compound	space group	theory	remark	result
Ga6AsSb5	Pmm2, no. 25	PET-MAD-S 1.6 (machine-learned potential)	-	cell volume V 334.0 Å³; number of formula units Z 1
BeCd4SSe4	Imm2, no. 44	PET-OMAD-S (machine-learned potential)	-	cell volume V 497.5 Å³; number of formula units Z 2
intermetallic La2Pt2Sn	P4/mbm, no. 127	r2SCAN	-	cell volume V 247.6 Å³; number of formula units Z 2
YIn2AlN4	Pm	LDA	-	cell volume V (Z = 1) 113.1 Å³
Mg4MnSe4Te	I-4, no. 82	HSE06	-	cell volume V (Z = 2) 552.6 Å³
intermetallic Fe3Ga2	R-3m, no. 166	r2SCAN	-	cell volume V (hexagonal axes) 410.6 Å³; number of formula units Z 6
intermetallic Ta2WSn	Ama2, no. 40	PBEsol	-	cell volume V 280.3 Å³; number of atoms in the cell 16
TiHfCN	P4/mmm, no. 123	MACE-MPA-0 (machine-learned potential)	-	cell volume V 44.07 Å³; number of atoms in the cell 4; volume per atom 11.02 Å³
dysprosium tribromide	R-3, no. 148	PBE	-	cell volume V (hexagonal axes) 995.0 Å³; number of atoms in the cell 24
La3YSc3Se8	R-3m	r2SCAN+rVV10	-	cell volume V (hexagonal axes, 45 atoms) 1134 Å³; volume per atom 25.20 Å³
FePd5Cu6	Immm	EAM (force field)	-	cell volume V 316.7 Å³; number of formula units Z 2
intermetallic BaPt2Cu3	P6/mmm, no. 191	LDA	-	cell volume V 101.5 Å³; number of atoms in the cell 6; volume per atom 16.91 Å³
intermetallic Ca3ScZn4	P4/mmm, no. 123	r2SCAN	-	cell volume V 181.2 Å³; number of atoms in the cell 8
intermetallic SrCu2Al3	P6/mmm, no. 191	PBEsol	-	cell volume V 106.0 Å³; number of atoms in the cell 6
KNaAu2Te2	Amm2	vdW-DF	-	cell volume V 408.5 Å³; number of atoms in the cell 12
Nb6AlSb	Pm-3	PBE	-	cell volume V (Z = 1) 144.5 Å³
zincblende indium monophosphide	F-43m, no. 216	PBE	-	cell volume V 210.7 Å³; number of formula units Z 4; volume per atom 26.34 Å³
Rb5Cl3Br2	Immm	optB88-vdW	-	cell volume V 746.7 Å³; number of atoms in the cell 20; volume per atom 37.34 Å³
intermetallic Ru3IrCo3	R3m, no. 160	r2SCAN	doubtful	cell volume V (hexagonal axes) 269.2 Å³; number of atoms in the cell 21; volume per atom 12.82 Å³
Ca6Dy4As6S3	C2/m, no. 12	r2SCAN	-	cell volume V (Z = 2) 995.6 Å³; volume per atom 26.20 Å³
strontium calcium oxide SrCa2O3	C2/m, no. 12	r2SCAN	-	cell volume V 357.1 Å³; number of formula units Z 4
L10 NiFe	P4/mmm, no. 123	CHGNet 0.3.0 (machine-learned potential)	-	cell volume V (2 atoms) 22.38 Å³
Hg3ZnSe3Te	Pm, no. 6	PBEsol	-	cell volume V 227.9 Å³; number of formula units Z 1
scheelite-type strontium molybdate(VI)	-	PBEsol	-	cell volume V (Z = 4) 345.8 Å³
Ge2MnTe4	R-3m, no. 166	r2SCAN+rVV10	-	cell volume V (hexagonal axes, Z = 3) 572.0 Å³; volume per atom 27.24 Å³
cadmium zinc oxide CdZn5O6	Pmm2, no. 25	r2SCAN	-	cell volume V 149.1 Å³; number of formula units Z 1
LaYSeP	R3m, no. 160	HSE06	-	cell volume V (hexagonal axes, Z = 3) 305.5 Å³
GaAlBN3	P3m1	AM05	-	cell volume V (6 atoms) 55.49 Å³
intermetallic Co2FeGa	Fm-3m, no. 225	HSE06+D3	-	cell volume V (16 atoms) 181.4 Å³
gallium mononitride	P42/mnm, no. 136	r2SCAN	-	cell volume V (Z = 4) 95.12 Å³
intermetallic Ca3Pd2	Immm, no. 71	AM05	-	cell volume V 249.0 Å³; number of formula units Z 2; volume per atom 24.90 Å³
dipalladium silicide	P4/nmm, no. 129	rSCAN	-	cell volume V (6 atoms) 87.74 Å³